r2SCAN run on Ti3Mn3GeSi2 (space group P-62m, no. 189) finished: worst-axis ρ_0λ = 50.2 ×10⁻¹⁶ Ω m², current spin polarization = 36 %
r2SCAN run on La2PdGa7 (space group P-4m2) finished: worst-axis ρ_0λ = 40.4 ×10⁻¹⁶ Ω m²
r2SCAN run on SrMgPd (space group P4/nmm, no. 129) finished: worst-axis ρ_0λ = 42.0 ×10⁻¹⁶ Ω m²
r2SCAN+rVV10 run on Y5SiTe5 (space group C2/m) finished: worst-axis ρ_0λ = 55.9 ×10⁻¹⁶ Ω m²
r2SCAN run on CaY3Pt8 (space group P3m1, no. 156) finished: worst-axis ρ_0λ = 22.6 ×10⁻¹⁶ Ω m²
r2SCAN run on Sc6RhZn3 (space group P21/m, no. 11) finished: worst-axis ρ_0λ = 47.9 ×10⁻¹⁶ Ω m², current spin polarization = 10 %
r2SCAN run on Mo2Cr3C2 (space group C2/m) finished: worst-axis ρ_0λ = 16.6 ×10⁻¹⁶ Ω m², current spin polarization = 10 %
r2SCAN run on NbFe4B2 (space group Cmmm, no. 65) finished: worst-axis ρ_0λ = 16.3 ×10⁻¹⁶ Ω m², current spin polarization = 50 %
r2SCAN run on Hf3TiPt4 (space group Pm, no. 6) finished: worst-axis ρ_0λ = 21.4 ×10⁻¹⁶ Ω m²
r2SCAN run on CaPt (space group P63/mmc) finished: worst-axis ρ_0λ = 36.0 ×10⁻¹⁶ Ω m²
r2SCAN run on SrCaGa4 (space group Immm) finished: worst-axis ρ_0λ = 28.2 ×10⁻¹⁶ Ω m²
r2SCAN run on TiNi2Pd6 (space group C2/m, no. 12) finished: worst-axis ρ_0λ = 15.5 ×10⁻¹⁶ Ω m², current spin polarization = 23 %